When AsGePSnZn (space group P1, No. 1) is calculated with optB86b-vdW, the atomic volume is 22 Å³ per atom.